Calculated properties

* KZr2As2 in I4/mmm, no. 139: r2SCAN meta-GGA cell volume V 290.7 Å³, number of formula units Z 2
* Zr2InAl in P4/mmm: GGA-PBEsol cell volume V (4 atoms) 80.00 Å³
* Mg2PtAg3O6 in C2/m: GGA-PBEsol cell volume V 297.4 Å³, number of formula units Z 2
* NaLiNb2O4 in P-3m1: r2SCAN meta-GGA cell volume V 81.60 Å³, number of atoms in the cell 8, volume per atom 10.20 Å³
* Cu4Sn in I4/m: GGA-PBEsol cell volume V 132.8 Å³, number of atoms in the cell 10
* ZrAg2 in I4/mmm, no. 139: r2SCAN meta-GGA cell volume V (Z = 2) 113.3 Å³, volume per atom 18.89 Å³
* ZrNb2O6F2 in Cm, no. 8: r2SCAN+rVV10 cell volume V 283.1 Å³, number of formula units Z 2, volume per atom 12.87 Å³
* A15 Nb3Al in Pm-3n: AM05 cell volume V 135.7 Å³, number of formula units Z 2
* Ge5Si3 in R3m, no. 160: GFN1-xTB (tight binding) cell volume V (hexagonal axes) 563.1 Å³, number of formula units Z 3, volume per atom 23.46 Å³
* Nb2Mo2CN2 in Imm2: GGA-PBEsol cell volume V 158.8 Å³, number of formula units Z 2, volume per atom 11.34 Å³
* IrAlCoCu in P3m1, no. 156: GGA-PBEsol cell volume V 50.31 Å³, number of formula units Z 1
* Au3Ag6Sn2Bi in P3m1: r2SCAN+rVV10 cell volume V 232.8 Å³, number of atoms in the cell 12, volume per atom 19.40 Å³